Simulation summary

We ran r2SCAN+rVV10 on Na2CeMgSe4 (P2/m) and found that its ⟨q_Bader⟩(Na) is 0.86 e, its ⟨q_Bader⟩(Ce) is 1.86 e, its ⟨q_Bader⟩(Mg) is 1.69 e and its ⟨q_Bader⟩(Se) is -1.31 e.